With r2SCAN + spin-orbit coupling, we obtain for conduction-band electrons in As2Ga2Sr (P2/m, No. 10) (remark: The undoped crystal's own electrons and holes change the coefficient by 10 μV/K or more up to 10¹⁸ per cm³ at 900 K, and the second set's often at heavier doping and lower temperature too. Those values hang on the gap, and on giving electrons and holes the same relaxation time. r2SCAN usually makes a gap too narrow. HSE06 gives these bands a gap of 0.83 eV) a Seebeck coefficient at 900 K (doping 1e+18 per cm³) of -333 μV/K, a Seebeck coefficient at 900 K (doping 1e+19 per cm³) of -352 μV/K, a Seebeck coefficient at 900 K (doping 1e+20 per cm³) of -219 μV/K and a Seebeck coefficient at 900 K (doping 1e+21 per cm³) of -108 μV/K. With HSE06 + spin-orbit coupling, we obtain for free holes in Ca6HfS8 (Fm-3m, No. 225) a Seebeck coefficient at 900 K (doping 1e+18 per cm³) of 732 μV/K, a Seebeck coefficient at 900 K (doping 1e+19 per cm³) of 534 μV/K, a Seebeck coefficient at 900 K (doping 1e+20 per cm³) of 338 μV/K and a Seebeck coefficient at 900 K (doping 1e+21 per cm³) of 158 μV/K. Calculations on free holes in alpha-lithium nitride with HSE06 + spin-orbit coupling yield a Seebeck coefficient at 900 K (doping 1e+18 per cm³) of 776 μV/K, a Seebeck coefficient at 900 K (doping 1e+19 per cm³) of 578 μV/K, a Seebeck coefficient at 900 K (doping 1e+20 per cm³) of 381 μV/K and a Seebeck coefficient at 900 K (doping 1e+21 per cm³) of 196 μV/K. With HSE06 + spin-orbit coupling, we obtain for conduction-band electrons in Mg2Nb2O7 (P-1, No. 2) a Seebeck coefficient at 900 K (doping 1e+18 per cm³) of -796 μV/K, a Seebeck coefficient at 900 K (doping 1e+19 per cm³) of -598 μV/K, a Seebeck coefficient at 900 K (doping 1e+20 per cm³) of -399 μV/K and a Seebeck coefficient at 900 K (doping 1e+21 per cm³) of -201 μV/K.